Computed values

LDA predicts that Cd5ZnS4Se2 [Pmm2] has a cell volume of 289.4 Å³ and a number of formula units Z of 1.